Compound & Symmetry & Method & Remark & Result \\
\hline
PrSb₃S₆ & P2₁/m, no. 11 & r2SCAN+rVV10 & 4f moments left out & net moment per formula unit 0.00 μB \\
strontium magnesium zinc nitride Sr₄Mg₃Zn₅N₈ & P3m1, no. 156 & r2SCANh & - & total spin moment 0.00 μB/formula unit \\
cobalt gallium antimonide Co₃Ga₂Sb₂ & Immm, no. 71 & DFT (r2SCAN) & the magnetic order is undecided & net magnetic moment 1.78 μB/formula unit \\
manganese iridium boride Mn₅Ir₄B₂₄ & P2/m, no. 10 & DFT (r2SCAN) & the magnetic order is undecided & net magnetic moment 0.68 μB per formula unit \\
BaTh₃CN₃ & Pm-3m, no. 221 & DFT-PBE & - & net moment 0.00 μB/formula unit \\
Fe7NiRh & R3 & DFT (r2SCAN) & - & total magnetic moment 21.46 μB/formula unit \\
Na2Se2 & P63/mmc & r2SCAN+rVV10 & - & magnetic moment 0.00 μB per formula unit \\
zirconium cobalt boride ZrCo₃B₂ & R-3m, no. 166 & DFT (r2SCAN) & - & total magnetic moment 0.00 μB/formula unit \\
francium europium indium iodide Fr₂EuInI₆ & Fm-3m, no. 225 & r2SCAN+rVV10 & - & magnetic moment 0.00 μB per formula unit \\
CsAu₂Bi₂ intermetallic & C2/m, no. 12 & r2SCAN+rVV10 & - & net magnetic moment 0.00 μB per formula unit \\
CuZnGeSi₂As₅ & P1, no. 1 & hybrid DFT (HSE06) & - & magnetic moment per formula unit 0.00 μB \\
magnesium cadmium beryllium telluride Mg₇Cd₂₄BeTe₃₂ & Fmm2, no. 42 & HSEsol & - & magnetic moment 0.00 μB per formula unit \\
ZnCo(HPO₃)₂·5H₂O & P-1, no. 2 & r2SCAN+U & - & total spin moment 3.00 μB per formula unit \\
CsSn₃ intermetallic & P6₃/mmc, no. 194 & DFT (r2SCAN) & - & net magnetic moment 0.00 μB per formula unit \\
Sn₂SeS & Pmc2₁, no. 26 & optB86b-vdW & - & net magnetic moment 0.00 μB per formula unit \\
La₂Co₄GeSb₃ & P-4m2, no. 115 & mBEEF & another spin order may be lower & total magnetic moment 1.72 μB per formula unit \\
C15 LaRu₂ & Fd-3m, no. 227 & rVV10 & - & net moment per formula unit 0.00 μB \\
CuMg3Hg12S16 & I-43m & r2SCAN+rVV10 & - & net magnetic moment 0.00 μB per formula unit \\
GdScCu₄ intermetallic & Pnnm, no. 58 & HSE12s & another spin order may be lower & net magnetic moment 7.48 μB per formula unit \\
KSiBO4 & P63 & DFT (r2SCAN) & - & total magnetic moment 0.00 μB per formula unit \\
lutetium tantalum vanadium oxide Lu₁₆TaV₁₅O₆₄ & I-4m2, no. 119 & DFT (r2SCAN) & - & total magnetic moment per formula unit 0.00 μB \\
Sc₃Ni₂ intermetallic & R-3, no. 148 & DFT (r2SCAN) & - & magnetic moment per formula unit 0.00 μB \\
Na₃Am₂(BO₃)₃ & Amm2, no. 38 & DFT (r2SCAN) & - & net moment per formula unit 0.00 μB \\
Ga4SnSe7 & Pc & r2SCAN+rVV10 & - & total magnetic moment 0.00 μB per formula unit \\
MnRhNiAl intermetallic & F-43m, no. 216 & DFT-PBEsol & - & total spin moment per formula unit 4.34 μB \\
MnFe₂Pd₃Ni₃ intermetallic & R32, no. 155 & r2SCAN+rVV10 & another spin order may be lower & net magnetic moment 12.97 μB/formula unit \\
potassium sodium aluminum sulfide KNaAl₂S₄ & I-4, no. 82 & r2SCAN+rVV10 & - & magnetic moment 0.00 μB/formula unit \\
potassium palladium phosphide KPdP & P2₁/c, no. 14 & DFT (r2SCAN) & - & magnetic moment 0.00 μB/formula unit \\
thallium actinium osmium oxide Tl₃AcOs₂O₉ & P-3m1, no. 164 & DFT (r2SCAN) & - & net magnetic moment 0.00 μB per formula unit \\
ThGeI₆ & P-31c, no. 163 & r2SCAN+rVV10 & - & total spin moment per formula unit 0.00 μB \\
vanadium cobalt boride V₃Co₂B₄ & Immm, no. 71 & DFT (r2SCAN) & - & net moment per formula unit 0.00 μB \\
L10 CoPt & P4/mmm & hybrid DFT (HSE06) & doubtful: it relaxed to a cell whose proportions differ from the given one's by over 8% & net moment 2.61 μB/formula unit \\